Calculations on AgCuFeCrO4 (Pmm2) with r²SCAN+U yield a density of 6.09 g/cm³ and an energy above competing phases of 30 meV/atom.
Calculations on Ir₃FeZr₈ (C222) with r2SCAN yield a density of 9.38 g/cm³.